DFT results

- NiAgTe in P4/nmm: r2SCAN electrons per atom (filled shells, Te 5p) 4.5, band centre from the Fermi level (filled shells, Te 5p) -4.40 eV
- InSiAs in Imm2: r2SCAN+rVV10 electrons per atom (filled shells, In 5s) 1.1, band centre from the valence band top (filled shells, In 5s) -6.05 eV, electrons per atom (filled shells, In 5p) 1.7, electrons per atom (filled shells, Si 3p) 2.7, band centre from the valence band top (filled shells, Si 3p) -3.63 eV, electrons per atom (filled shells, As 4s) 1.5